{"formula": "CsCl-type SrTe", "sg": "Pm-3m", "xc": "DFT-LDA", "volume of the conventional unit cell (Z = 1) [Å³]": 62.82}
{"formula": "KNa2P", "sg": "Fm-3m", "xc": "DFT-LDA", "volume of the conventional unit cell (Z = 4) [Å³]": 346.3}
{"formula": "O2RbSc", "sg": "R-3m", "xc": "r2SCAN meta-GGA", "volume of the conventional unit cell (hexagonal axes) [Å³]": 175.7, "number of formula units Z": 3}
{"formula": "ordered PbSe0.2Te0.8", "sg": "I4/mmm", "xc": "PET-MAD-S 1.6 (machine-learned potential)", "volume of the conventional unit cell (20 atoms) [Å³]": 681.3}
{"formula": "HfZrTi2C2N2", "sg": "C2/m", "xc": "PET-OMat-S (machine-learned potential)", "volume of the conventional unit cell [Å³]": 358.5, "number of formula units Z": 4}
{"formula": "Br3Mo", "sg": "P6_3/mcm", "xc": "PBE+D3(BJ)", "volume of the conventional unit cell (8 atoms) [Å³]": 223.9}
{"formula": "demicheleite-(Br) (BiBrS)", "xc": "PBE+D3(BJ)", "volume of the conventional unit cell [Å³]": 321.6, "number of atoms in the cell": 12, "volume per atom [Å³]": 26.80}
{"formula": "Pb3Ti5", "sg": "Cmcm", "xc": "r2SCAN meta-GGA", "volume of the conventional unit cell [Å³]": 640.6, "number of formula units Z": 4, "volume per atom [Å³]": 20.02}